r²SCAN run on YNi2P2 (I4/mmm) finished: field gradient Vzz (Y) = -1.67 ×10²¹ V/m², field gradient's asymmetry (Y) = 0.00, field gradient Vzz (Ni) = 1.24 ×10²¹ V/m², field gradient's asymmetry (Ni) = 0.00, quadrupole coupling size (Ni) = 4.84 MHz, highest NQR line (Ni) = 2.42 MHz
r²SCAN run on Be replacing Ge or Si at the interface between Si0.5Ge0.5 and the Si(110) substrate, 1.19×10¹⁴ per cm² (remark: the alloy is an ordered stand-in) finished: energy relative to the main interface site (in place of Si, in the second atomic layer of Si0.5Ge0.5) = 0.00 eV, energy relative to the main interface site (in place of Ge, in the second atomic layer of Si0.5Ge0.5) = 0.04 eV, energy relative to the main interface site (in place of Ge, in the interior of Si0.5Ge0.5) = -0.05 eV, energy relative to the main interface site (in place of Si, in the interior of Si0.5Ge0.5) = -0.08 eV
HSE06 + spin-orbit coupling run on AlCaO6ScSi (#5), p-type transport (remark: The holes are so heavy that they may hop rather than move in bands, which the calculation assumes) finished: Seebeck coefficient at 300 K (doping 1e+18 per cm³) = 754 μV/K, Seebeck coefficient at 300 K (doping 1e+19 per cm³) = 556 μV/K, Seebeck coefficient at 300 K (doping 1e+20 per cm³) = 358 μV/K, Seebeck coefficient at 300 K (doping 1e+21 per cm³) = 165 μV/K
r2SCAN+rVV10 run on CrTi2Zn (#123) finished: density of states within about 0.2 eV of the Fermi level = 0.913 states/eV per atom, mean Fermi velocity = 2.856 10⁵ m/s